- Zr3NbCN3 in #25: PBEsol shear modulus (Hill average) 170.2 GPa, Young's modulus (Hill average) 423.1 GPa, Poisson's ratio (Hill average) 0.243, longitudinal speed of sound in a polycrystal 8.178 km/s, transverse speed of sound in a polycrystal 4.768 km/s, elastic Debye temperature 694.4 K
- LiCsO8BrCl in #160: MACE-MPA-0+D3(BJ) (machine-learned potential) shear modulus (Hill average) 5.42 GPa, Young's modulus (Hill average) 14.65 GPa, elastic constant C11 26.95 GPa, elastic constant C12 18.74 GPa, elastic constant C13 10.67 GPa, elastic constant C33 19.77 GPa
- RuLiO3 in #11: SevenNet-0 (machine-learned potential) shear modulus (Hill average) 19.81 GPa, Young's modulus (Hill average) 54.01 GPa, Poisson's ratio (Hill average) 0.363, longitudinal speed of sound in a polycrystal 4.703 km/s, transverse speed of sound in a polycrystal 2.179 km/s, elastic Debye temperature 315.5 K
- MoW2Ta3 in #10: PET-OMat-S (machine-learned potential) shear modulus (Hill average) 71.65 GPa, Young's modulus (Hill average) 194.7 GPa, Poisson's ratio (Hill average) 0.359, longitudinal speed of sound in a polycrystal 4.458 km/s, transverse speed of sound in a polycrystal 2.093 km/s, elastic Debye temperature 272.6 K
- AuSbSe2 in #166: PET-OMat-S (machine-learned potential) shear modulus (Hill average) 5.18 GPa, Young's modulus (Hill average) 14.86 GPa, elastic constant C11 37.83 GPa, elastic constant C12 25.72 GPa, elastic constant C13 43.38 GPa, elastic constant C33 118.1 GPa
- Ni6Pt2Fe in #12: MACE-MPA-0 (machine-learned potential) shear modulus (Hill average) 83.96 GPa, Young's modulus (Hill average) 223.0 GPa, Poisson's ratio (Hill average) 0.328, longitudinal speed of sound in a polycrystal 5.226 km/s, transverse speed of sound in a polycrystal 2.643 km/s, elastic Debye temperature 382.6 K
- RhLaBN in #129: MACE-MPA-0 (machine-learned potential) shear modulus (Hill average) 68.50 GPa, Young's modulus (Hill average) 177.9 GPa, elastic constant C11 230.5 GPa, elastic constant C12 121.9 GPa, elastic constant C13 93.07 GPa, elastic constant C33 250.6 GPa
- SrCaPd2Al4Si2 in C2: PET-OMAD-S (machine-learned potential) shear modulus (Hill average) 44.45 GPa, Young's modulus (Hill average) 112.9 GPa, Poisson's ratio (Hill average) 0.270, longitudinal speed of sound in a polycrystal 5.607 km/s, transverse speed of sound in a polycrystal 3.146 km/s, elastic Debye temperature 393.0 K
- CdBeGe2As4 in #121: PET-MAD-S 1.6 (machine-learned potential) shear modulus (Hill average) 36.37 GPa, Young's modulus (Hill average) 91.91 GPa, elastic constant C11 101.3 GPa, elastic constant C12 46.35 GPa, elastic constant C13 48.67 GPa, elastic constant C33 93.60 GPa
- Ge2SO3 in #4: HSE06 shear modulus (Hill average) 23.28 GPa, Young's modulus (Hill average) 52.20 GPa, highest zone-centre vibration of the computed cell 950.3 cm⁻¹, energy of mixing from GeO2 and GeS2 in the P41212 structure 37.48 meV/atom, Poisson's ratio (Hill average) 0.121, longitudinal speed of sound in a polycrystal 3.941 km/s
- ZnAg2Sc in #225: PET-OMAD-S (machine-learned potential) shear modulus (Hill average) 22.32 GPa, Young's modulus (Hill average) 62.12 GPa, elastic constant C11 104.9 GPa, elastic constant C12 91.05 GPa, elastic constant C44 46.23 GPa, Poisson's ratio (Hill average) 0.392
- SiSe2 in #164: PBEsol+D3(BJ) shear modulus (Hill average) 36.34 GPa, Young's modulus (Hill average) 89.03 GPa, elastic constant C11 177.6 GPa, elastic constant C12 41.99 GPa, elastic constant C13 18.07 GPa
- Mo2SiGe in #10: PET-OMAD-S (machine-learned potential) shear modulus (Hill average) 62.17 GPa, Young's modulus (Hill average) 167.9 GPa, Poisson's ratio (Hill average) 0.350, longitudinal speed of sound in a polycrystal 5.701 km/s, transverse speed of sound in a polycrystal 2.739 km/s, elastic Debye temperature 374.6 K
- Mn2Mg2SeTe3 in #115: PBEsol (remark: not the ground state) shear modulus (Hill average) 11.41 GPa, Young's modulus (Hill average) 31.42 GPa, elastic constant C11 63.06 GPa, elastic constant C12 29.55 GPa, elastic constant C13 37.59 GPa, elastic constant C33 48.57 GPa
- HfMo4 in R-3m: PET-OMat-S (machine-learned potential) shear modulus (Hill average) 81.99 GPa, Young's modulus (Hill average) 217.8 GPa, elastic constant C11 314.5 GPa, elastic constant C12 154.6 GPa, elastic constant C13 168.1 GPa, elastic constant C33 293.7 GPa
- Ti2BAs in #63: PET-OMAD-S (machine-learned potential) shear modulus (Hill average) 95.10 GPa, Young's modulus (Hill average) 227.3 GPa, Poisson's ratio (Hill average) 0.195, longitudinal speed of sound in a polycrystal 6.659 km/s, transverse speed of sound in a polycrystal 4.098 km/s, elastic Debye temperature 568.1 K
- Ga2CuLiSe3S in #1: SevenNet-0 (machine-learned potential) shear modulus (Hill average) 18.63 GPa, Young's modulus (Hill average) 49.21 GPa, highest zone-centre vibration of the computed cell 335.8 cm⁻¹, energy of mixing from LiCuGa2Se4 and LiCuGa2S4 in the I-4 structure 3.124 meV/atom, Poisson's ratio (Hill average) 0.321, longitudinal speed of sound in a polycrystal 3.977 km/s
- Ba4AsBrCl4 in #8: PET-OMat-S (machine-learned potential) shear modulus (Hill average) 10.38 GPa, Young's modulus (Hill average) 26.31 GPa, highest zone-centre vibration of the computed cell 174.0 cm⁻¹, energy of mixing from Ba4AsBr5 and Ba4AsCl5 in the Immm structure 2.895 meV/atom, Poisson's ratio (Hill average) 0.268, longitudinal speed of sound in a polycrystal 2.996 km/s
- In4BP2As3 in R3m: PET-OMat-S (machine-learned potential) shear modulus (Hill average) 26.99 GPa, Young's modulus (Hill average) 70.08 GPa, elastic constant C11 88.20 GPa, elastic constant C12 43.18 GPa, elastic constant C13 33.46 GPa, elastic constant C33 127.6 GPa
- MgCa2Te3 in #71: SevenNet-0 (machine-learned potential) shear modulus (Hill average) 20.79 GPa, Young's modulus (Hill average) 53.34 GPa, highest zone-centre vibration of the computed cell 197.6 cm⁻¹, Poisson's ratio (Hill average) 0.283, longitudinal speed of sound in a polycrystal 3.969 km/s, transverse speed of sound in a polycrystal 2.184 km/s
- MoErN2 in #166: MACE-MPA-0 (machine-learned potential) (remark: not the ground state) shear modulus (Hill average) 107.0 GPa, Young's modulus (Hill average) 273.3 GPa, elastic constant C11 336.8 GPa, elastic constant C12 136.8 GPa, elastic constant C13 140.2 GPa, elastic constant C33 331.6 GPa
- ZnGeN2 in #166: SevenNet-l3i5 (machine-learned potential) shear modulus (Hill average) 39.32 GPa, Young's modulus (Hill average) 110.9 GPa, elastic constant C11 370.7 GPa, elastic constant C12 172.1 GPa, elastic constant C13 117.2 GPa, elastic constant C33 320.4 GPa
- Ir6TaHf in #225: PET-MAD-S 1.6 (machine-learned potential) shear modulus (Hill average) 193.4 GPa, Young's modulus (Hill average) 464.9 GPa, highest zone-centre vibration of the computed cell 199.1 cm⁻¹, energy of mixing from TaIr3 and HfIr3 in the Pm-3m structure -6.785 meV/atom, Poisson's ratio (Hill average) 0.202, longitudinal speed of sound in a polycrystal 4.986 km/s
- GaY5N6 in #10: MACE-MPA-0 (machine-learned potential) shear modulus (Hill average) 54.93 GPa, Young's modulus (Hill average) 145.5 GPa, Poisson's ratio (Hill average) 0.324, longitudinal speed of sound in a polycrystal 6.019 km/s, transverse speed of sound in a polycrystal 3.071 km/s, elastic Debye temperature 422.9 K